Simulation summary

KLiBeF4 (P63) by r2SCAN -> shear modulus 18.5 GPa, Young's modulus 48 GPa
RbTiO₂F (P4/mmm) by r2SCAN+rVV10 -> shear modulus 103 GPa, Young's modulus 250 GPa
lithium nitridoferrate(II) (Immm) by r2SCAN -> shear modulus 29 GPa, Young's modulus 73 GPa
Y₆CoTe₂ (yttrium cobalt telluride) (Amm2), spin-restricted by r2SCAN -> shear modulus 35 GPa, Young's modulus 87 GPa
Cs₂Mg₄GeSb₂ (I4/mmm) by r2SCAN -> shear modulus 18 GPa, Young's modulus 42 GPa
TiTa3B2N2 (Pmmn) by r2SCAN -> shear modulus 193 GPa, Young's modulus 480 GPa
TaMn₂ intermetallic (P6₃/mmc), spin-restricted by r2SCAN -> shear modulus 76 GPa, Young's modulus 209 GPa
WCr₆Pt intermetallic (Pm3̄) by r2SCAN -> shear modulus 80 GPa, Young's modulus 198 GPa
Li3FeN2 (Ibam) by r2SCAN -> shear modulus 75 GPa, Young's modulus 178 GPa
lithium digermanate (Ccc2) by r2SCAN+rVV10 -> shear modulus 38 GPa, Young's modulus 96 GPa
ordered Cs₀.₅Rb₀.₅C (Pnma) by r2SCAN -> shear modulus 7 GPa, Young's modulus 18 GPa
BaNi₂Ru₂B₄ (barium nickel ruthenium boride) (P4̄) by PBE -> shear modulus 83 GPa, Young's modulus 215 GPa
Gd₆Hg₂N (gadolinium mercury nitride) (P4/mmm) by r2SCAN -> shear modulus 27 GPa, Young's modulus 71 GPa
VIr₂ intermetallic (Immm) by PBE -> shear modulus 149.2 GPa, Young's modulus 384 GPa
ordered VSe₀.₂₅S₁.₇₅ (P6₃mc) by r2SCAN+rVV10 -> shear modulus 28 GPa, Young's modulus 71 GPa
Co₂AlGeSi (P3m1) by r2SCAN -> shear modulus 94 GPa, Young's modulus 239 GPa
2H-WS2 (P63/mmc) by r2SCAN -> shear modulus 32 GPa, Young's modulus 77 GPa; vs experimental value: WS2 (P63/mmc): Young's modulus = 302.4 GPa (monolayer)
EuGa₃ intermetallic (Pm3̄m) by r2SCAN -> shear modulus 45.9 GPa, Young's modulus 108 GPa
alpha-lithium oxide by r2SCAN -> shear modulus 76 GPa, Young's modulus 177 GPa; vs experimental value: Young's modulus = 140 GPa (ceramic)
ordered Mg₀.₅Zn₀.₅Pt (P4/mmm) by r2SCAN -> shear modulus 70 GPa, Young's modulus 184 GPa
KZnGaAs₂ (potassium zinc gallium arsenide) (P3m1) by r2SCAN -> shear modulus 27 GPa, Young's modulus 67 GPa
TbNiGe₃ (terbium nickel germanide) (Cmmm) by r2SCAN -> shear modulus 70 GPa, Young's modulus 174 GPa
CsInBiSb (Pc) by r2SCAN+rVV10 -> shear modulus 8 GPa, Young's modulus 21 GPa
CsCl-type RhZn by r2SCAN -> shear modulus 84 GPa, Young's modulus 220 GPa
MgAuIn intermetallic (P6̄2m) by PBE -> shear modulus 22 GPa, Young's modulus 59 GPa
lithium dimolybdate (C2) by r2SCAN -> shear modulus 7 GPa, Young's modulus 17 GPa
PtGa (P213) by r2SCAN -> shear modulus 62 GPa, Young's modulus 169 GPa
bismuth iron garnet (Ia3̄d) by r2SCAN+U -> shear modulus 56 GPa, Young's modulus 147 GPa
CeFe2B6 (Immm) by r2SCAN -> shear modulus 183 GPa, Young's modulus 430 GPa
strontium indate (Fd3̄m) by r2SCAN+rVV10 -> shear modulus 29 GPa, Young's modulus 82 GPa
Al3VO6 (R3) by r2SCAN+U -> shear modulus 124 GPa, Young's modulus 320 GPa
AuGa (Pnma) by r2SCAN -> shear modulus 27 GPa, Young's modulus 74 GPa